orthorhombic Sn$_2$ZrO$_6$ [Cmmm] was studied in DFT-r2SCAN, where its α$_V$/3 at 300 K (r2SCAN, full QHA) equals 3.2 ppm/K, its percentage of the positive CTE contribution offset by negative-Grüneisen modes at 300 K (r2SCAN) equals 21 % and its ratio of lattice thermal conductivity to coefficient of linear thermal expansion at 300 K (r2SCAN) equals 7.80 MW/m.